## amorphous In0.58Ga0.24Mg0.18O1.41
r2SCAN+rVV10 results
remark: a learned potential made the glass
mean Z*_Ga: 2.92 e
mean Z*_In: 3.20 e
mean Z*_Mg: 2.09 e
mean Z*_O: -2.08 e

## amorphous Ge0.18As0.41Te0.41
r2SCAN+rVV10 results
remark: a learned potential made the glass
mean Z*_As: 0.22 e
mean Z*_Ge: 1.83 e
mean Z*_Te: -1.01 e

## amorphous Pb0.48Te0.52O1.52
r2SCAN+rVV10 results
remark: a learned potential made the glass
mean Z*_O: -2.22 e
mean Z*_Pb: 3.09 e
mean Z*_Te: 3.65 e

## amorphous Ge44Se38Te18
r2SCAN+rVV10 results
remark: a learned potential made the glass
mean Z*_Ge: 2.20 e
mean Z*_Se: -1.88 e
mean Z*_Te: -1.41 e